Calculated properties

Li<sub>2</sub>AgFeO<sub>4</sub> (space group No. 119) / r²SCAN+U / shear modulus 75 GPa / modulus of elasticity in tension 187 GPa
NaCoGeO4 (space group P21/m) / r2SCAN meta-GGA / shear modulus 55 GPa / modulus of elasticity in tension 141 GPa
CaGaGe (space group No. 194) / r2SCAN meta-GGA / shear modulus 39 GPa / modulus of elasticity in tension 94 GPa
MgCu<sub>2</sub>Si<sub>2</sub> (space group No. 139) / r2SCAN meta-GGA / shear modulus 32 GPa / modulus of elasticity in tension 87 GPa